Ta2WRe (space group #225), wavelength: 633, thickness: 10 by r²SCAN, from the optical spectrum → intraband plasma energy ħω_p 6.96 eV